Calculated properties

Crystal & Functional & Valence band offset Ev(film) − Ev(substrate) [eV] & Conduction band offset Ec(film) − Ec(substrate) [eV] \\
\hline
C2/c Lu2SiO5(11-1) on Pnma Sr2Ge(010) & r²SCAN+rVV10 with HSE06 band edges & -5.15 & 0.586 \\